DFT results

r2SCAN gives YPd4Si2 (space group No. 62) an average volume per atom of 16 Å³/atom.
r2SCAN predicts that Ca6CuIn5 (space group No. 65) has a mean Bader charge on calcium atoms of 1.31 e, a mean Bader charge on copper atoms of -1.25 e and a mean Bader charge on indium atoms of -1.32 e.